Magnesium incorporated on the zirconium sublattice neighboring fluorine incorporated on the oxygen sublattice (Mg_Zr–F_O) in baddeleyite (ZrO2) was studied in PBE0, where its E_bind for (F_O–Mg_Zr) (q = -1) from F_O (q = +1) + Mg_Zr (q = -2) (energy released on pairing) equals 0.90 eV.